DFT results

[r2SCAN, for the best-conducting or the mean polarisation] TaAu₄ in I4/m (remark: above a zero of ε1 at 0.87 eV that is too damped to count): first plasmon energy Ep (best-conducting or mean polarisation) = 11.78 eV
[r2SCAN] CoNiGa2 in P4/mmm: net spin moment = 0.22 μB/atom
[r2SCAN] Na2GeP2 in Ibam: electric field gradient (EFG) Vzz at sodium nuclei = -1.46 ×10²¹ V/m², asymmetry parameter of the electric field gradient at Na = 0.99, modulus of the sodium nuclear quadrupole coupling e²Qq/h = 3.66 MHz, highest-frequency Na NQR line = 2.11 MHz, electric field gradient (EFG) Vzz at germanium nuclei = -1.46 ×10²¹ V/m², asymmetry parameter of the electric field gradient at Ge = 0.93
[r2SCAN+U] K₂MnCl₄F₂ in C2/m: enthalpy of formation = -2.04 eV/atom
[HSE06+SOC] YBiSe₃ in P2₁/m: intrinsic S at T = 600 K (DOS scattering model) = -240 μV K⁻¹, intrinsic S at T = 900 K (DOS scattering model) = -150 μV K⁻¹
[r2SCAN+rVV10] Ba₃CeTe₇ in Imm2: ΔE_hull = 60 meV per atom, E_coh per atom = 4.12 eV/atom, crystallographic density Dx = 5.77 g/cm³, spin-orbit-corrected formation energy per atom = -1.525 eV/atom
[r2SCAN] Ruddlesden–Popper SrNd₂Al₂O₇: m*_DOS (electrons) = 0.60 m_e, effective conduction band density of states (300 K) = 1.2e+19 per cm³, splitting between the lowest and second-lowest conduction bands = 1.63 eV, mh* = 1.4 m_e, valence-band density-of-states effective mass = 3.2 m_e, NV (300 K) = 1.4e+20 per cm³
[r2SCAN] LaYPdCu in F4̄3m: imaginary dielectric function ε2 (interband only) at 0.5 eV = 92, imaginary dielectric function ε2 (interband only) at 0.75 eV = 28, imaginary dielectric function ε2 (interband only) at 1 eV = 17, imaginary dielectric function ε2 (interband only) at 1.25 eV = 12, imaginary dielectric function ε2 (interband only) at 1.5 eV = 7.6, imaginary dielectric function ε2 (interband only) at 2 eV = 12
[r2SCAN+rVV10] Fe(111)/BeS(111)A junction, lattice match 3 (remark: this method failed a lab check: work of separation): interface separation energy = 1.95 J m⁻²
[r2SCAN+rVV10] P42/mnm IrO2(110) on Pnma NiSi(111): interface separation energy = 3.05 J m⁻², minimum distance across the interface d_min = 1.64 angstrom, junction contact potential = 1.18 eV
[r2SCAN with HSE06 band edges] AgHg₂AlS₄ in I4̄2m, Hg antisite on the Al site (HgAl), growth conditions most conducive to defect formation: formation energy with the Fermi level at midgap = 0.87 eV
[r2SCAN+U shifted to the HSE06 gap] Ni4O(PO4)2 in P21/c: threshold energy for direct absorption of 1 per micrometer = 4.40 eV, computed excess of the optical onset over the energy gap = 0.04 eV, threshold energy for direct absorption of 10 per micrometer = 5.44 eV, direct absorption coefficient at 589 nm = 0.00 per μm, ideal solar conversion efficiency of a 0.5 micron thick PV cell without phonon-assisted absorption = 0.0 %